Calculated properties

When orthorhombic BeSiN2 (Pna21) is calculated with Boltzmann equation in r2SCAN, the wave-like tunneling fraction of the lattice thermal conductivity at 300 K calculated with r2SCAN is 0.16 %, the ratio of largest to smallest principal lattice thermal conductivity at 300 K from the phonon Boltzmann equation at the r²SCAN level is 1.04, the smallest eigenvalue of the κL tensor at 300 K (r2SCAN-BTE) is 140.83 W/m·K, the mean relative phonon linewidth at 300 K (r2SCAN) is 0.2 % and the average lattice thermal conductivity at 300 K from the Boltzmann transport equation with r2SCAN is 144.46 W/m·K. When tetragonal Ag3 Ga3 S8 Si1 (P-4) is calculated with Boltzmann equation in r2SCAN, the wave-like tunneling fraction of the lattice thermal conductivity at 300 K calculated with r2SCAN is 12.94 %, the ratio of largest to smallest principal lattice thermal conductivity at 300 K from the phonon Boltzmann equation at the r²SCAN level is 1.12, the smallest eigenvalue of the κL tensor at 300 K (r2SCAN-BTE) is 1.00 W/m·K, the mean relative phonon linewidth at 300 K (r2SCAN) is 3.2 % and the average lattice thermal conductivity at 300 K from the Boltzmann transport equation with r2SCAN is 1.09 W/m·K.